compound; symmetry; functional; result
Cs2Rb2HgSb2; R-3m, No. 166; r2SCAN+rVV10; "E_hull 5 meV/atom; cohesion energy 1.93 eV atom⁻¹; crystallographic density Dx 4.09 g/cc; SOC-corrected formation energy -0.575 eV atom⁻¹"
Cs3ScBi2; Ibam, No. 72; r2SCAN+rVV10; "E_hull 0.0 meV/atom; cohesion energy 2.62 eV atom⁻¹; crystallographic density Dx 4.91 g/cc; SOC-corrected formation energy -0.665 eV atom⁻¹"
Ni3OF5; Pm, No. 6; r2SCAN+U; "E_hull 70 meV/atom; crystallographic density Dx 4.81 g/cc"
Na5InGe2; P21/m, No. 11; r2SCAN; "E_hull 0.0 meV/atom; cohesion energy 2.12 eV atom⁻¹; crystallographic density Dx 2.80 g/cc"